Within anisotropic Eliashberg theory in PBEsol, orthorhombic HfRhSi (Pnma) is found to have a superconducting transition temperature from anisotropic Eliashberg theory of 2.8 K. trigonal Sr₃Al₄Si₂ (P3̄m1) was studied in anisotropic Eliashberg theory in PBEsol, where its superconducting transition temperature from anisotropic Eliashberg theory equals 2.2 K. hexagonal LiHg₂ (P6/mmm) was studied in anisotropic Eliashberg theory in PBEsol, where its superconducting transition temperature from anisotropic Eliashberg theory equals 2.9 K. YAgBi2 (P4/nmm) was studied in anisotropic Eliashberg theory in PBEsol, where its superconducting transition temperature from anisotropic Eliashberg theory equals 0.0 K. cubic Sc₂OsIn (Fm3̄m) was studied in anisotropic Eliashberg theory in PBEsol, where its superconducting transition temperature from anisotropic Eliashberg theory equals 0.0 K. cubic La₃SbN (Pm3̄m) was studied in anisotropic Eliashberg theory in PBEsol, where its superconducting transition temperature from anisotropic Eliashberg theory equals 5.0 K. cubic LiIn (Pm3̄m) was studied in anisotropic Eliashberg theory in PBEsol, where its superconducting transition temperature from anisotropic Eliashberg theory equals 1.9 K. Within anisotropic Eliashberg theory in PBEsol, trigonal Ca₂PaSi₆ (P3̄m1) is found to have a superconducting transition temperature from anisotropic Eliashberg theory of 0.0 K. CuAl2-type Ta₂Ni (I4/mcm) was studied in anisotropic Eliashberg theory in PBEsol, where its superconducting transition temperature from anisotropic Eliashberg theory equals 2.6 K. Measurements on it find a superconducting temperature of 0.9 K (C16). tetragonal Mo₂CH (I4₁/amd) was studied in anisotropic Eliashberg theory in PBEsol, where its superconducting transition temperature from anisotropic Eliashberg theory equals 11.2 K. cubic IrHg₄ (Im3̄m) was studied in anisotropic Eliashberg theory in PBEsol, where its superconducting transition temperature from anisotropic Eliashberg theory equals 0.9 K. trigonal Tc₂Pd₄N (P3m1) was studied in anisotropic Eliashberg theory in PBEsol, where its superconducting transition temperature from anisotropic Eliashberg theory equals 1.8 K. tetragonal Cu₂Be (I4/mmm) was studied in anisotropic Eliashberg theory in PBEsol, where its superconducting transition temperature from anisotropic Eliashberg theory equals 0.0 K. L12 PdPt₃ was studied in anisotropic Eliashberg theory in PBEsol, where its superconducting transition temperature from anisotropic Eliashberg theory equals 0.6 K. Within anisotropic Eliashberg theory in PBEsol, rock-salt SnSb (Fm-3m) is found to have a superconducting transition temperature from anisotropic Eliashberg theory of 1.7 K. Experimentally, SnSb (phase not stated) has a superconducting temperature of 2.37 K. Within anisotropic Eliashberg theory in PBEsol, cubic Sc₂OsIr (Fm3̄m) is found to have a superconducting transition temperature from anisotropic Eliashberg theory of 0.0 K.